Computed values

Formula; Space group; Method; m*_DOS,e [m0]; DOS effective mass m_d* for holes [m0]; Minimum energy separation to the next conduction band for states near the CBM [eV]; Electron effective mass in the lightest direction [m0]; Effective electron mass m_n* in the direction of largest mass [m0]; Absolute CBM offset between spin channels [eV]
tetragonal AlYCaO4; I4mm, #107; r²SCAN+rVV10; 0.59; 3.19; 1.51; 0.54; 0.74; 0.00
α-AgSbS2; C2/c, #15; r²SCAN+rVV10; 1.34; 2.31; 0.06; 0.44; 3.23; 0.00
schiavinatoite (NbBO4); -; r²SCAN+rVV10; 8.93; 3.27; 0.56; 4.65; 5.44; 0.00